First-principles data

Q: What does PET-OMat-S (machine-learned potential) give for Ag12Al5Ga in P-62m?
A: The unit-cell volume is 305.2 Å³ and the number of atoms in the cell is 18.